Pr2AuP3 in Pnma by r²SCAN → reflectance at a wavelength of 450 nm 46 %, reflectance at a wavelength of 550 nm 45 %, reflectance at a wavelength of 633 nm 44 %, reflectance at a wavelength of 650 nm 44 %